Simulation summary

Q: What does r²SCAN+rVV10 give for Ba4AuSe3 in Pm-3m?
A: The density of states at the Fermi energy including spin-orbit interaction is 0.35 per eV per atom.

Q: What does HSE06 + SOC give for electrons in Y2Si2O7 in P21/m?
A: The Seebeck coefficient S at room temperature and doping concentration 1e+18 cm⁻³ is -431 μV K⁻¹, the Seebeck coefficient S at room temperature and doping concentration 1e+19 cm⁻³ is -238 μV K⁻¹, the Seebeck coefficient S at room temperature and doping concentration 1e+20 cm⁻³ is -84 μV K⁻¹ and the Seebeck coefficient S at room temperature and doping concentration 1e+21 cm⁻³ is -24 μV K⁻¹.

Task: estimate the r²SCAN+rVV10 result for the WN(10-10)/CaCN2(01-12) interface (remark: this method failed a lab check: work of separation).
Answer: work per unit area to separate the interface into two free surfaces 0.706 J m⁻²

Task: estimate the r²SCAN+rVV10 shifted to the HSE06 gap result for indium sulphide in Imm2.
Answer: computed optical absorption onset relative to E_g 0.29 eV, direct absorption onset at α = 10 μm⁻¹ 3.61 eV, absorption coefficient at 589 nm from direct transitions 0.97 per μm and maximum theoretical PV efficiency for a 0.5-micrometer-thick absorber (direct absorption only) 17.6 %

Q: What does hybrid DFT (HSE06) give for the point defect Si(N) in Sr2O(CN2) in R-3m?
A: The transition level ε(0/-) measured from the VBM is 2.37 eV and the transition level ε(0/-) measured down from the CBM is 2.54 eV.

Task: estimate the DFT (r2SCAN) result for CaYCuSeS2 in Cmcm.
Answer: Raman shift of the strongest line 282 cm-1, percentage contribution of the strongest mode to the total integrated Raman intensity 21, Raman scattering efficiency of the most intense mode 160 ×10⁻⁹ per cm per sr, Raman efficiency (total) 800 ×10⁻⁹ per cm per sr and ⟨ε_∞⟩ 6.32

Q: What does DFT (r2SCAN) give for Ba2Pa2O7 in Imma?
A: The energy above the hull (EAH) is 0.0 meV/atom, the atomisation energy per atom is 7.03 eV/atom, the density is 7.21 g cm⁻³ and the formation energy E_f calculated with spin–orbit coupling (SOC) is -3.715 eV/atom.

Task: estimate the hybrid DFT (HSE06) result for the (010) face of CaMnF6 in C2/m (14.3 Å slab).
Answer: E_surf 0.6 J m⁻²

Q: What does DD-PBE0 give for Sc2InN3 in Pmmm?
A: The computed largest eigenvalue gap in the neighborhood of the Fermi level is 1.491 eV and the computed HOMO-LUMO energy gap ΔE_HL is 1.491 eV.

Q: What does r²SCAN with HSE06 band edges give for the point defect H(i) in Sr2Ge3O8 in C2/m (Δμ at the growth limit of lowest defect ΔH_f)?
A: The formation energy (charge +1, Fermi level at VBM) is -1.96 eV and the formation energy (charge -1, Fermi level at VBM) is 5.64 eV.

Task: estimate the DFT (r2SCAN) result for Sr6Ir2In in Immm.
Answer: resistivity × MFP, worst axis 91.8 ×10⁻¹⁶ Ω m² and current spin polarization 9 %

Q: What does DFT (r2SCAN) give for Y3Pd2Ag in P4/mmm?
A: The L* value is 74, the CIELAB red-green coordinate a* is 7, the CIELAB b* is 17 and the metric chroma C*_ab is 19.

Task: estimate the r²SCAN+U shifted to the HSE06 gap result for La5FeRe3O16 in P-1.
Answer: RI at 589 nm (vibration direction 44° from a) 2.21, refractive index at 589 nm in a direction 39° from the b axis 2.81 and n (λ = 589 nm, E at 27° to c) 3.02

Task: estimate the hybrid DFT (HSE06) result for H vacancy in C12H18Br4 in Cc (site 4a at 0.39 0.4 0.06) (remark: further charges may be stable).
Answer: transition level ε(+/0) measured from the VBM 0.94 eV, transition level ε(+/0) measured down from the CBM 4.42 eV, transition level ε(0/-) measured from the VBM 3.06 eV and transition level ε(0/-) measured down from the CBM 2.30 eV

Q: What does r²SCAN+rVV10 give for Si0.83Sr0.17O0.452N0.918 glass (remark: a learned potential made the glass; this method failed its lab check; its conductivities tend to be low)?
A: The thermal conductivity (Allen-Feldman, 600 K) is 1.14 W/m-K.

Task: estimate the DFT (r2SCAN) result for Zr2CoCu in P4/mmm.
Answer: computed bandgap energy 0.0 eV

Task: estimate the DFT (r2SCAN) result for BaCaMg2Ge2 in P-3m1.
Answer: C11 95.8 GPa, C12 24.9 GPa, C13 23.8 GPa, C33 56.7 GPa, C44 33.4 GPa and C14 4.1 GPa

Task: estimate the PET-OMat-S (machine-learned potential) result for Mn3Cu2Mg3 in Immm.
Answer: Hill-averaged shear modulus G_H 35.04 GPa, Young's modulus (Voigt–Reuss–Hill average) 88.45 GPa, Poisson's ratio (Voigt–Reuss–Hill average) 0.262, longitudinal wave velocity of the polycrystalline aggregate 4.719 km/s, transverse acoustic velocity v_T in polycrystalline form 2.679 km/s and elastic-constant Debye temperature T_D 355.6 K

Task: estimate the r²SCAN+rVV10 result for La6SnAs2Te3 in C2/m.
Answer: average partial charge on lanthanum by Bader partitioning 1.57 e, average partial charge on tin by Bader partitioning -1.78 e, average partial charge on arsenic by Bader partitioning -1.79 e and average partial charge on tellurium by Bader partitioning -1.36 e

Task: estimate the r²SCAN+rVV10 result for C8H6BrNS in P2_12_12_1.
Answer: energy above the hull (EAH) 338 meV/atom, atomisation energy per atom 4.91 eV/atom and density 1.85 g cm⁻³

Q: What does SevenNet-l3i5 (machine-learned potential) give for SrPb2SnTe4 in P2/m (with the lattice vectors of CaPb2SnTe4)?
A: The lowest ω_opt(Γ) (< 0 if imaginary) is 18.23 cm-1.

Task: estimate the hybrid DFT (HSE06) result for Ba4RhO6 in I4/mmm.
Answer: max abs(m) in Rh atomic spheres 0.49 μ_B and max abs(m) in O atomic spheres 0.16 μ_B

Q: What does r²SCAN+rVV10 give for the tetragonal YSi2(101)/BaAgSb(10-12) interface?
A: The d_min (film–substrate) is 2.50 Å and the interface dipole potential step ΔV is 0.30 eV.

Q: What does DFT (r2SCAN) give for FeNi3 in R-3m (remark: metallic, and in good metals electrons carry most of the heat)?
A: The Pugh's ratio B/G is 2.27, the longitudinal wave speed c_L is 6.06 km/s, the transverse elastic wave velocity v_t is 3.19 km/s, the mean acoustic wave velocity is 3.57 km/s, the Θ_D is 480 K and the lower limit of lattice thermal conductivity is 1.4 W/m-K.
Measurements on FeNi3 (phase not stated) find a Debye temperature of 400 K (calorimetric, approximate value, specific heat).